Simulation summary

At the the study of adsorption in BEEF-vdW (on RPBE's structures) level, a (001) slab of TaPd6Zn [P4/mmm] shows a spread of the adsorption energy of C over BEEF-vdW's ensemble of 0.53 eV, a spread of the adsorption energy of CH3 over BEEF-vdW's ensemble of 0.20 eV and a spread of the adsorption energy of C less that of CH3 over BEEF-vdW's ensemble of 0.51 eV.